Computed values

Formula & Symmetry & Theory & Result \\
\hline
LiBiO3 & R-3c & SevenNet-l3i5 (machine-learned potential) & unit cell volume (hexagonal axes, Z = 6) 377.3 Å³ \\
SnLaSbS$_{6}$ & P312 & r2SCAN & unit cell volume 229.6 Å³; number of formula units Z 1 \\
ZrSiS & P4/nmm & HSE06+D3 & unit cell volume 96.84 Å³; number of atoms in the cell 6; volume per atom 16.14 Å³ \\
InYTe$_{2}$ & R3m & r2SCAN+rVV10 & unit cell volume (hexagonal axes) 404.2 Å³; number of formula units Z 3; volume per atom 33.68 Å³ \\